GaCrF6 (R-3) by r²SCAN+U -> total magnetic moment per formula unit 3.00 μB
TaNi (Cmcm) by r2SCAN -> magnetic moment 0.00 μB/formula unit
PbHg6Al8Te20 (C2) by r²SCAN+rVV10 -> total spin moment 0.00 μB/formula unit
TiTa₃N₆ (C2/m) by r2SCAN -> net magnetic moment 0.00 μB per formula unit
Al15GeTe8S16 (Cm) by r²SCAN+rVV10 (remark: the magnetic order is undecided) -> magnetic moment per formula unit 1.00 μB
Y₄C₇ (P2₁/c) by r2SCAN -> total magnetic moment per formula unit 0.00 μB
SrNb₂O₆ (Pbcn) by HSE06 -> magnetic moment 0.00 μB/formula unit
Ti3Tc2Zn (P4/mmm) by r2SCAN -> total magnetic moment 0.00 μB per formula unit
Au2Al2Te3Se (C2) by r²SCAN+rVV10 -> net moment 0.00 μB per formula unit
YThN₂ (I4₁/amd) by r²SCAN+rVV10 -> total magnetic moment 0.00 μB/formula unit
RbTlCl₂ (Pmma) by HSEsol -> magnetic moment 0.00 μB per formula unit
SrBi₁₂Sc₁₀HfO₃₆ (P1) by r²SCANh -> total magnetic moment per formula unit 0.00 μB
VMn₃Ir₁₂ (P4/mmm) by r2SCAN -> total spin moment 2.89 μB per formula unit
Tl₂MnFCl₃ (Immm) by vdW-DF2 (remark: not the ground state) -> magnetic moment 5.00 μB/formula unit
V₄CoRu₃ (Im3̄m) by HSEsol (remark: another spin order may be lower) -> total spin moment per formula unit 4.47 μB
CsHf2N3 (R3m) by r2SCAN -> total magnetic moment 0.00 μB/formula unit
Mg2CrRh3 (Cmmm) by r2SCAN -> total magnetic moment per formula unit 0.00 μB
HfPdMn (I4mm) by LDA -> net moment 0.00 μB per formula unit
NbS2 (R-3m) by rev-vdW-DF2 -> magnetic moment 0.00 μB/formula unit
TaNb2Sn (P4/nmm) by r2SCAN -> total spin moment 0.00 μB/formula unit
CsIr₂As₂ (I4/mmm) by r2SCAN -> magnetic moment per formula unit 0.00 μB
NaSrCu2ScTiS6 (P21) by r2SCAN -> total spin moment 0.00 μB per formula unit
L12 Fe3Ga (Pm-3m) by PBE -> net magnetic moment 7.00 μB per formula unit
CoPt₄Ni₂Cu (P4mm) by optB86b-vdW -> total magnetic moment 4.38 μB/formula unit
Cs2RbBi2Ta3O12 (C2/m) by r²SCAN+rVV10 -> total magnetic moment 0.00 μB per formula unit
PtPdNi₄ (F4̄3m) by AM05 -> net magnetic moment 3.10 μB per formula unit
MnScO₃ (P1̄) by r²SCAN+U -> total spin moment 0.00 μB per formula unit
BaGa₂H₂ (P3̄m1) by r2SCAN -> net magnetic moment per formula unit 0.00 μB
BaRhO₃ (R3̄c) by r2SCAN -> magnetic moment 1.0 μB per formula unit
AcAuSn (F4̄3m) by r2SCAN -> total spin moment 0.00 μB/formula unit
NbNF (I4₁md) by r2SCAN -> net magnetic moment 1.00 μB/formula unit
AgFeSe2 (Pna21) by r2SCAN -> total magnetic moment per formula unit 0.00 μB